Formula & Space group & Method & Calculated band gap [eV] \\
\hline
Sr$_4$SSe$_3$ & P4/mmm, #123 & hybrid DFT (HSE06) & 3.1 \\